When gadolinium oxyfluoride (GdOF) [Pnma, no. 62] is calculated with DFT-PBE, the ρ is 8.01 g/cm3, the E_hull (compound itself excluded from the hull) is 53 meV atom⁻¹ and the cohesive energy of the solid is 6.40 eV/atom. Measurements on GdOF (phase not stated) find a density of 7.67 g/cm³.

When BeFO₃P [P222₁, no. 17] is calculated with r²SCAN+rVV10, the ρ is 2.50 g/cm3, the E_hull (compound itself excluded from the hull) is 5 meV atom⁻¹ and the cohesive energy of the solid is 5.59 eV/atom.